DFT results

orthorhombic Zr3Cu4Zn4 (#71)
functional: r2SCAN
n(Zr 4d) per atom summed over filled states: 3.5
normalized first moment of the occupied Zr 4d projected density of states about E_F: -2.07 eV
n(Cu 3d) per atom summed over filled states: 9.7
normalized first moment of the occupied Cu 3d projected density of states about E_F: -3.31 eV
n(Zn 3d) per atom summed over filled states: 9.9
normalized first moment of the occupied Zn 3d projected density of states about E_F: -7.46 eV

orthorhombic Pd5PtAg6 (#71)
functional: r2SCAN
n(Pd 4d) per atom summed over filled states: 9.5
normalized first moment of the occupied Pd 4d projected density of states about E_F: -2.01 eV
n(Pt 5d) per atom summed over filled states: 9.2
normalized first moment of the occupied Pt 5d projected density of states about E_F: -2.23 eV
n(Ag 4d) per atom summed over filled states: 9.8
normalized first moment of the occupied Ag 4d projected density of states about E_F: -4.34 eV

orthorhombic Pd3SnTe (#59)
functional: r2SCAN+rVV10
n(Te 5s) per atom summed over filled states: 1.8
normalized first moment of the occupied Te 5s projected density of states about E_F: -11.92 eV
n(Te 5p) per atom summed over filled states: 4.1
normalized first moment of the occupied Te 5p projected density of states about E_F: -3.99 eV

cubic AgPF6 (#225)
functional: r2SCAN
n(Ag 4d) per atom summed over filled states: 10
barycentre of the filled part of the Ag 4d band referenced to the valence band edge E_v: -0.38 eV
n(P 3p) per atom summed over filled states: 0.8
barycentre of the filled part of the P 3p band referenced to the valence band edge E_v: -7.69 eV
n(F 2p) per atom summed over filled states: 5.6
barycentre of the filled part of the F 2p band referenced to the valence band edge E_v: -4.42 eV